formula & space group & method & mean Bader charge (Ce) [e] & mean Bader charge (Rh) [e] & mean Bader charge (B) [e] & mean Bader charge (C) [e] \\
\hline
CeRh2B2C & I4/mmm & r2SCAN meta-GGA & 1.75 & -0.46 & 0.74 & -2.30 \\